First-principles data

[HSE06+D3(BJ)] GeSeS (P2/m): calculated E_g = 0.58 eV
[r2SCAN+rVV10] Ba₂CrTiSe₆ (No. 164): Drude plasma energy ħΩ_p = 2.05 eV, RMS Fermi velocity = 2.32 ×10⁵ m/s, ρλ = 31.1 ×10⁻¹⁶ Ω m², plasma frequency along the direction where it is lowest = 1.44 eV, maximum plasma frequency = 2.29 eV, ρ_0λ along the best axis = 26.1 ×10⁻¹⁶ Ω m²
[r2SCAN+rVV10] Ba₃YInS₆ (No. 167): enthalpy of formation = -2.14 eV per atom
[GGA-PBEsol] Ga₂AlAs₃ (No. 164): enthalpy of formation = -0.11 eV per atom
[CAM-B3LYP] Cs₂HgSn₃S₈ (No. 19), at the r2SCAN+rVV10 geometry: calculated smallest direct band-gap energy E_g,dir = 5.23 eV [lab value: band gap 2.72 eV (orthorhombic)]
[revPBE] La₄FeSb₂Se₁₀ (No. 57): enthalpy of formation = -1.22 eV per atom
[HSE06+BSE] KO (No. 64), uniaxial [100] strain of +1.5%: electron–hole binding energy of the lowest direct excitonic state = 2.567 eV, lowest dipole-allowed exciton energy = 3.130 eV
[r2SCAN+U shifted to the HSE06 gap] Sr₂AlMoO₆ (No. 139): calculated optical absorption onset relative to E_g = 1.83 eV, threshold energy for direct absorption of 10 per micrometer = 3.20 eV, coefficient of direct absorption for 589 nm light = 0.26 per μm, ideal solar cell efficiency for a 0.5 μm thick absorber with direct absorption only = 4.4 %
[HSE] Sn₂MoS₂Se₄ (No. 164): net magnetic moment μ = 0.22 μB/atom
[HSE06+BSE] AlB2N3 (Cm), at 12 GPa: electron–hole binding energy of the lowest direct excitonic state = 0.349 eV, lowest dipole-allowed exciton energy = 4.174 eV, RI at 589 nm (incl. excitons) = 2.312
[HSE06+D3] C8H9ClN2O3 (P-1): calculated smallest valence-to-conduction band gap at the same k-point = 4.357 eV
[r²SCAN] ScZrPd (No. 63): unscreened Drude plasma energy = 3.59 eV, minimum unscreened plasma energy over polarizations = 1.94 eV, lowest bulk plasmon energy = 11.65 eV, localized surface plasmon resonance quality factor −ε_1/ε_2 at 633 nm = 0.27, solar absorptance of an opaque sample = 37 %, luminous transmittance of a 10 nm thick film = 24 %
[r2SCAN+U] LaVF₆ (No. 225): average Bader volume per La atom = 19.7 Å3, average Bader volume per V atom = 7.8 Å3, average Bader volume per F atom = 17.2 Å3
[r²SCAN] K₂Ba₃Ta₂Re₂O₁₃ (No. 63): incompressibility = 161 GPa
[r2SCAN+rVV10 with HSE06 band edges] CaZn₂Sb₂ (No. 164), point defect Al_Zn, in the growth limit that most favours this defect (remark: further charges may be stable): formation energy at the VBM for charge state +1 = 0.35 eV, formation energy at the VBM for charge state 0 = 0.85 eV
[r2SCAN+U] ordered Na₀.₅Li₀.₅FeSi₂O₆ (No. 5): principal component of the electric field gradient at the sodium site = 1.46 ×10²¹ V/m², η_Q(Na) = 0.12, Na quadrupolar coupling magnitude = 3.67 MHz, maximum sodium nuclear quadrupole resonance (NQR) frequency = 1.84 MHz, principal component of the electric field gradient at the lithium site = -0.069 ×10²¹ V/m², η_Q(Li) = 0.09